Calculated properties

When MgCd3In2Bi2 (Fmmm) is calculated with HSE06 hybrid DFT, the formation enthalpy is 0.01 eV per atom.